At the PBE level, NaBaZrBiO6 (P4/nmm) shows a cell volume V (Z = 2) of 297.5 Å³.
At the r2SCAN level, V5Sb4 (I4/m) shows a cell volume V of 369.0 Å³ and a number of atoms in the cell of 18.
According to WC, cubic Sc-Ag-Mg compound ScAg2Mg (Fm-3m, No. 225) has a cell volume V of 295.9 Å³ and a number of formula units Z of 4.
At the r2SCAN level, orthorhombic NdFeNi3B (neodymium iron nickel boride) (Cmmm, No. 65) shows a cell volume V (Z = 4) of 312.0 Å³.
At the HSE06+D3 level, monoclinic C14H24Ge2 (C2/m, No. 12) shows a cell volume V of 801.6 Å³, a number of atoms in the cell of 80 and a volume per atom of 10.02 Å³.
According to PBE, B3 MgO has a cell volume V (Z = 4) of 98.23 Å³ and a volume per atom of 12.28 Å³.
According to BEEF-vdW, orthorhombic Hf2V2C3N (Pmmm, No. 47) has a cell volume V (Z = 1) of 87.35 Å³.
According to MACE-MPA-0+D3(BJ) (machine-learned potential), cubic NbFeSb (niobium iron antimonide) (F-43m, No. 216) has a cell volume V of 200.7 Å³ and a number of atoms in the cell of 12.
According to optB88-vdW, trigonal CsNaSn2P2 (cesium sodium tin phosphide) (P-3m1, No. 164) has a cell volume V (6 atoms) of 177.8 Å³ and a volume per atom of 29.64 Å³.
At the HISS level, monoclinic Mn2VO4 (manganese vanadium oxide) (C2/m, No. 12) (remark: not the ground state) shows a cell volume V of 167.8 Å³ and a number of atoms in the cell of 14.
According to SevenNet-0 (machine-learned potential), tetragonal MgBePb2P4 (magnesium beryllium lead phosphide) (I-4, No. 82) has a cell volume V of 392.9 Å³ and a number of atoms in the cell of 16.
At the r2SCAN level, monoclinic Ca2LaRuO6 (calcium lanthanum ruthenium oxide) (Pc, No. 7) shows a cell volume V of 264.6 Å³ and a number of formula units Z of 2.
At the PBEsol level, CaLaCo4Ge4 (P4/mmm) shows a cell volume V of 161.0 Å³ and a number of formula units Z of 1.
According to PBE+D3, cubic InB3As4 (P-43m, No. 215) has a cell volume V (8 atoms) of 137.8 Å³ and a volume per atom of 17.23 Å³.
At the r2SCAN level, ZrTa2CN2 (I4mm) shows a cell volume V of 136.0 Å³ and a number of formula units Z of 2.
At the r2SCAN level, ScSi2O6 (P-1) shows a cell volume V (Z = 2) of 205.4 Å³.
According to r2SCAN, tetragonal Mg-Pt-Ag compound Mg4PtAg3 (P4/mmm, No. 123) has a cell volume V of 138.5 Å³ and a number of atoms in the cell of 8.
At the PET-OMAD-S (machine-learned potential) level, Be2SnSiP4 (I-4) shows a cell volume V of 287.4 Å³, a number of atoms in the cell of 16 and a volume per atom of 17.96 Å³.
At the rev-vdW-DF2 level, WSeTe (P-6m2) shows a cell volume V of 137.5 Å³ and a number of atoms in the cell of 6.
According to r²SCAN+rVV10, orthorhombic Tm2TeS2 (Immm, No. 71) has a cell volume V of 282.9 Å³ and a number of formula units Z of 2.
At the r2SCAN level, orthorhombic Ca2FeRu3Si2P2 (Iba2, No. 45) shows a cell volume V (40 atoms) of 637.5 Å³.
According to r²SCAN+rVV10, rhombohedral Rb3Bi2Br9 (rubidium bismuth bromide) (R3, No. 146) has a cell volume V (hexagonal axes, Z = 3) of 1648 Å³.
According to r2SCAN, cubic Zr-Cu-Zn compound Zr6Cu7Zn16 (Fm-3m, No. 225) has a cell volume V (116 atoms) of 1726 Å³.
According to PET-OMat-S (machine-learned potential), monoclinic Mn-Pd compound MnPd5 (C2/m, No. 12) (remark: not the ground state) has a cell volume V of 181.8 Å³ and a number of atoms in the cell of 12.